Computed values

PET-OMat-S (machine-learned potential) run on orthorhombic Cu6Ni2Pt3Co in Pmm2, no. 25 finished: volume of the conventional unit cell (Z = 1) = 151.7 Å³
LAK run on pyrochlore Ta2Sn2O7 finished: unit cell volume = 1235 Å³, number of formula units Z = 8
PET-OMat-S+D3(BJ) (machine-learned potential) run on low cristobalite (silica) finished: cell volume = 166.8 Å³, number of atoms in the cell = 12, volume per atom = 13.90 Å³
DFT-r2SCAN run on tetragonal Pt2Mg3Sc2Li in P-4m2, no. 115 finished: volume of the unit cell (Z = 1) = 141.4 Å³
AM05 run on delta-dinickel silicide finished: volume of the unit cell (Z = 4) = 126.6 Å³
r2SCAN+rVV10 run on monoclinic MoTaTi in C2/m, no. 12 finished: unit-cell volume (12 atoms) = 198.8 Å³, volume per atom = 16.57 Å³
r2SCAN+rVV10 run on orthorhombic AlCa3Sb3 in Cmce, no. 64 finished: volume of the conventional unit cell = 1690 Å³, number of formula units Z = 8, volume per atom = 30.17 Å³
DFT-PBEsol run on Cr3Co in Cmcm (remark: doubtful) finished: volume of the unit cell (Z = 4) = 177.8 Å³
DFT-PBE run on tetragonal Bi2Pt6P in I4/mmm, no. 139 finished: unit cell volume (18 atoms) = 333.7 Å³, volume per atom = 18.54 Å³
PET-MAD-S 1.6 (machine-learned potential) run on orthorhombic In (indium) in Cmce, no. 64 finished: volume of the conventional unit cell (8 atoms) = 229.4 Å³
SevenNet-l3i5 (machine-learned potential) run on monoclinic Ni3PtSiGe3 in Pm, no. 6 finished: conventional cell volume (Z = 1) = 112.4 Å³, volume per atom = 14.05 Å³
DFT-r2SCAN run on monoclinic WNbTa5 in Cm, no. 8 finished: unit cell volume = 248.3 Å³, number of atoms in the cell = 14
DFT-r2SCAN run on orthorhombic Zn2PdTi in Pmmn, no. 59 finished: unit cell volume (Z = 2) = 115.6 Å³
r2SCAN+rVV10 run on Hf3S3Se2Te in Cm finished: unit-cell volume = 446.2 Å³, number of atoms in the cell = 18, volume per atom = 24.79 Å³
BEEF-vdW run on orthorhombic Al4Sb3Se in Cmmm, no. 65 finished: cell volume V = 372.1 Å³, number of atoms in the cell = 16
r2SCAN+rVV10 run on monoclinic Sn3AgTe4 in P2/c, no. 13 finished: cell volume V (Z = 2) = 470.1 Å³